Crystal	Functional	Binding energy of the direct exciton with the ions' screening [eV]	Radius of the direct exciton with the ions' screening [Å]
HP3-silicon disulfide	Pollmann-Büttner model on r²SCAN+rVV10, with the ions' screening	0.1029	10.0